compound; space group; theory; result; experimental value
Cu3NiCr8Se16; R3m, rhombohedral; r²SCAN; "J_s 0.42 T; degree of spin polarisation at the Fermi energy 49 %"; -
Sr4MgFe3O12; Im-3m, cubic; r2SCAN+U; "J_s 0.57 T; degree of spin polarisation at the Fermi energy -48 %"; -
Li2MgUS4; P2/m, monoclinic; r²SCAN; J_s 0.15 T; -
Hf4NiCuAs2; Pm, monoclinic; r²SCAN; "J_s 0.023 T; degree of spin polarisation at the Fermi energy 2 %"; -
Bi5CoFe4O15; P1, triclinic; r2SCAN+U; J_s 0.037 T; -
Ba4Bi3CuO12; I4/mmm, tetragonal; r2SCAN+U; "J_s 0.016 T; degree of spin polarisation at the Fermi energy -40 %"; -
cementite (Fe3C); Pnma; r²SCAN; "J_s 2.11 T; degree of spin polarisation at the Fermi energy -42 %"; saturation magnetisation 1.2 T (cementite, saturation induction, approximate)
Co3Si; P63/mmc, hexagonal; r²SCAN; "J_s 1.09 T; degree of spin polarisation at the Fermi energy -28 %"; -
Na3Tl3CoF8; R-3m; r2SCAN+U; J_s 0.14 T; -
Cs3Cu2MnBr9; P-3m1, trigonal; r2SCAN+U+rVV10; "J_s 0.081 T; degree of spin polarisation at the Fermi energy 90 %"; -
Ba3Ga2Al4; P-6m2, hexagonal; r²SCAN; "J_s 0.004 T; degree of spin polarisation at the Fermi energy 19 %"; -
VSbO2; C2/m, monoclinic; r2SCAN+U; "J_s 0.45 T; degree of spin polarisation at the Fermi energy 64 %"; -
In2CrF4; I4/mmm, tetragonal; r2SCAN+U; "J_s 0.37 T; degree of spin polarisation at the Fermi energy 37 %"; -
Y7RuI12; R-3, rhombohedral; r2SCAN+rVV10; "J_s 0.016 T; degree of spin polarisation at the Fermi energy -54 %"; -
Fe3Rh2; P4/mmm, tetragonal; r²SCAN; "J_s 2.04 T; degree of spin polarisation at the Fermi energy -66 %"; Fe0.6Rh0.4 (alloy): saturation moment per atom 2.26 μB (0 K)
Ag2US3; C2/m, monoclinic; r²SCAN; J_s 0.17 T; -
Sr3NiRh2O9; P-3m1, trigonal; r2SCAN+U; "J_s 0.39 T; degree of spin polarisation at the Fermi energy -100 %"; -
Sr8Rh3RuO16; I-4, tetragonal; r²SCAN; "J_s 0.15 T; degree of spin polarisation at the Fermi energy -56 %"; -
LiNpHfS4; Imma, orthorhombic; r²SCAN; "J_s 0.28 T; degree of spin polarisation at the Fermi energy 86 %"; -
La6NiTe2; P-62m, hexagonal; r2SCAN+rVV10; "J_s 0.029 T; degree of spin polarisation at the Fermi energy -3 %"; -
Cr3RhTe8; R-3m, rhombohedral; r2SCAN+rVV10; "J_s 0.29 T; degree of spin polarisation at the Fermi energy 19 %"; -
Fe2Pd6Ag; C2/m, monoclinic; r²SCAN; "J_s 0.72 T; degree of spin polarisation at the Fermi energy -51 %"; -
Ca2Ni15Al2; R-3m, rhombohedral; r²SCAN; "J_s 0.29 T; degree of spin polarisation at the Fermi energy -47 %"; -
KNa2HgF6; R3; r²SCAN; "J_s 0.074 T; degree of spin polarisation at the Fermi energy -100 %"; -
Rb4LiZn3F12; Im-3m, cubic; r²SCAN; "J_s 0.042 T; degree of spin polarisation at the Fermi energy -99 %"; -
Co2GaGe; Fm-3m, cubic; r²SCAN; "J_s 0.36 T; degree of spin polarisation at the Fermi energy 27 %"; -
PaOTe; P4/nmm, tetragonal; r2SCAN+rVV10; "J_s 0.18 T; degree of spin polarisation at the Fermi energy 89 %"; -
SrCa4La; P4/mmm, tetragonal; r²SCAN; "J_s 0.087 T; degree of spin polarisation at the Fermi energy -17 %"; -
YMoMnSi2; I-4m2; r²SCAN; "J_s 0.38 T; degree of spin polarisation at the Fermi energy -3 %"; -
FeV(PO4)2; P1; r2SCAN+U; J_s 0.082 T; -
Fe2Co5Ge; Pbam, orthorhombic; r²SCAN; "J_s 1.76 T; degree of spin polarisation at the Fermi energy -47 %"; -
SrLaMnO4; I4mm, tetragonal; r2SCAN+U; "J_s 0.49 T; degree of spin polarisation at the Fermi energy 100 %"; -